Calculated properties

r2SCAN with spin–orbit coupling run on Mn2FeGeC [C2/m] finished: magnetocrystalline anisotropy constant = 0.46 MJ/m³, anisotropy energy E_ani = 0.059 meV per magnetic atom
HSE06 with spin–orbit coupling run on AgNa2Sb [Cmcm], conduction electrons finished: thermoelectric power at 900 K and a carrier density of 1e+18 cm⁻³ = -596 μV/K, thermoelectric power at 900 K and a carrier density of 1e+19 cm⁻³ = -420 μV/K, thermoelectric power at 900 K and a carrier density of 1e+20 cm⁻³ = -228 μV/K, thermoelectric power at 900 K and a carrier density of 1e+21 cm⁻³ = -82 μV/K
r2SCAN run on Mg3Pd [P6_3cm] finished: ε2 at 0.5 eV excluding the intraband (Drude) term = 95, ε2 at 0.75 eV excluding the intraband (Drude) term = 50, ε2 at 1 eV excluding the intraband (Drude) term = 26, ε2 at 1.25 eV excluding the intraband (Drude) term = 13, ε2 at 1.5 eV excluding the intraband (Drude) term = 7.9, ε2 at 2 eV excluding the intraband (Drude) term = 11
SevenNet-0+D3(BJ) (machine-learned potential) run on AlAs3Ga4Sb2 [Imm2], +1.5% (100) biaxial strain, out-of-plane dimension fixed finished: energy difference ΔE with respect to the unstrained lattice = 4.383 meV atom⁻¹, average in-plane normal stress (+ tensile, − compressive) = 1.808 GPa
AM05 run on Ca2Fe2O5 [Pnma] finished: spin moment of iron = 3.39 μ_B [experiment: ordered moment = 4.5 μB (for Fe, 4.2 K)]
GW (G0W0 from r2SCAN) run on BeCdMgSe4Zn [I-4] finished: calculated band gap = 3.26 eV
r2SCAN with spin–orbit coupling run on TbAuSn [P63mc] (remark: The undoped crystal's own electrons and holes change the coefficient by 10 μV/K or more up to 10²⁰ per cm³ at 300 K, up to 10²⁰ at 600 K and up to 10²⁰ at 900 K, and the second set's often at heavier doping and lower temperature too. Those values, of which some even have their sign reversed, hang on the overlap, and on giving electrons and holes the same relaxation time. r2SCAN can close a real gap. In the DFT code and without spin-orbit coupling, HSE06 gives these bands no gap) finished: Sa (undoped, 300 K) = -13 μV/K, Sa (undoped, 600 K) = -14 μV/K, Sa (undoped, 900 K) = -11 μV/K, Sc (undoped, 300 K) = -39 μV/K, Sc (undoped, 600 K) = -61 μV/K, Sc (undoped, 900 K) = -68 μV/K
r2SCAN run on monoclinic dibarium titanate finished: crystal cohesive energy = 6.15 eV/atom
r2SCAN with HSE06 band edges run on N4SiSnZn2 [Pmn2_1], v(Si), assuming phase equilibrium with the bulk decomposition products finished: defect formation energy at the valence band maximum (q = +2) = 2.11 eV, defect formation energy at the valence band maximum (q = +1) = 3.45 eV, defect formation energy at the valence band maximum (q = 0) = 5.13 eV, defect formation energy at the valence band maximum (q = -1) = 7.55 eV, defect formation energy at the valence band maximum (q = -2) = 10.31 eV, defect formation energy at the valence band maximum (q = -3) = 13.56 eV
r2SCAN run on Sc3NiIr2 [P-3m1] finished: mean atomic volume = 16.3 Å³ per atom
r2SCAN run on Ni6SbY12 [Im-3] finished: magnetisation μ0M = 0.029 T, spin polarisation P(EF) = -18 %
HSE06 with spin–orbit coupling run on hexagonal Rb3Bi [P63/mmc] finished: intrinsic electrical conductivity in the a direction divided by the relaxation time at 300 K = 1.3 ×10¹⁸ per Ω m s, intrinsic electrical conductivity in the a direction divided by the relaxation time at 600 K = 3.4 ×10¹⁸ per Ω m s, intrinsic electrical conductivity in the a direction divided by the relaxation time at 900 K = 5.8 ×10¹⁸ per Ω m s, relaxation-time-normalized electrical conductivity of the undoped crystal parallel to the c axis at 300 K = 2.2 ×10¹⁸ per Ω m s, relaxation-time-normalized electrical conductivity of the undoped crystal parallel to the c axis at 600 K = 4.9 ×10¹⁸ per Ω m s, relaxation-time-normalized electrical conductivity of the undoped crystal parallel to the c axis at 900 K = 7.9 ×10¹⁸ per Ω m s
BEEF-vdW run on Al2Mg2Zn3, (010) thin film, ~10 Å thick, indexed on the ordered crystal's axes, outermost Mg replaced by Ag (remark: doubtful) finished: density of states N(E) averaged over approximately EF ± 0.2 eV = 0.416 states/eV per atom
HSE06 run on La2MgSnO6 [P21/c] finished: mean atomic volume = 12.9 Å³ per atom
r2SCAN run on LiN2Nb [I4_1/amd] finished: calculated band gap = 0.00 eV
r2SCAN shifted to the HSE06 gap run on BeHgSe2 [Pna2_1] finished: calculated energy difference ΔE (absorption onset minus band gap) = 0.07 eV, E_onset (direct absorption, α = 10/μm) = 3.03 eV, coefficient of direct absorption for 589 nm light = 2.3 per μm, ideal solar cell efficiency η (thickness L = 0.5 μm, direct absorption) = 22.1 %
r2SCAN+U run on Co2O8P2Sr [P-1] finished: dE_g/dP = -7.7 meV/GPa, calculated volumetric deformation potential of the energy gap = 0.48 eV, calculated volume deformation potential of the minimum direct band gap = -0.20 eV, d(log moment)/d(log volume) = 0.02, bulk modulus of elasticity = 62.6 GPa
r2SCAN+U run on Ce(HCO2)3 [R3m] finished: electron effective mass along [001] = 23 m0
r2SCAN+rVV10 run on CrPd2Pt8W [Fmmm] finished: heat of formation = -0.19 eV/atom
r2SCAN+rVV10 run on ammonium lithium monofluorophosphate [P2_1/c] finished: K0 = 47 GPa
r2SCAN+U run on InMoO4 [C2/c] finished: electron effective mass me* at 4° from c = 1.3 m0, effective mass of conduction electrons along a direction inclined 4° to the reciprocal lattice vector a* = 21 m0
r2SCAN+U run on LaTiO3 [R-3c] finished: absolute value of eQV_zz/h at the titanium nucleus = 35.8 MHz, highest Ti NQR frequency = 7.68 MHz, zz component of the O electric-field-gradient tensor in its principal axis system = 1.29 ×10²¹ V/m², asymmetry parameter η of the O EFG tensor = 0.16, absolute value of eQV_zz/h at the oxygen nucleus = 0.798 MHz, highest O NQR frequency = 0.238 MHz
r2SCAN run on AlFe5Ir4 [Cmmm] finished: density = 13.50 g/cm3, formation energy ΔEcp relative to the most competing phases = 16 meV atom⁻¹, cohesive energy = 5.88 eV/atom, N(EF) = 0.46 per eV per atom
r2SCAN run on NbO6ScTa [P4_2nm] finished: asymptotic Curie temperature = -10 K
r2SCAN run on CuHfS3Tl [Cmcm], calculated at 300 K finished: intragrain lattice thermal conductivity along a for a grain size of 100 nm = 2.1 W/(m K), lattice thermal conductivity along the b axis within a single 100 nm grain = 0.30 W/(m K), grain-interior phonon thermal conductivity parallel to c at 100 nm grain size = 1.8 W/(m K)
HSE06 run on BaSr3Co2Pd2N2 [Fmmm], +0.5% biaxial strain in the (010) plane finished: mean atomic volume = 21.1 Å³ per atom
r2SCAN run on B2CdCu2O6 [P2_1/c] finished: heat of formation = -1.69 eV/atom
r2SCAN+rVV10 run on Cl3NSe2 [P2_1/c] finished: average QTAIM atomic volume of N = 15.7 Å3, average QTAIM atomic volume of Se = 21.4 Å3, average QTAIM atomic volume of Cl = 29.8 Å3
PET-OMAD-S (machine-learned potential) run on GaGeMo3Nb3 [R3] (remark: without LO-TO splitting) finished: ω_max(Γ) = 243 cm-1
r2SCAN run on Cs [Im-3m], (110) surface, ending in Cs over Cs finished: direction-averaged surface stress (tensile positive) = 0.0 N/m
r2SCAN+rVV10 run on AgPb4O4Cl [P4/n] finished: mean Ag on-site force constant = 62 N/m, mean Pb on-site force constant = 154 N/m, mean O on-site force constant = 134 N/m, mean Cl on-site force constant = 43 N/m
r2SCAN+rVV10 run on I4/m Zr5Te4(110) on P21/c La2SiO5(10-1) (remark: this method failed a lab check: work of separation) finished: W_sep = 0.852 J/m²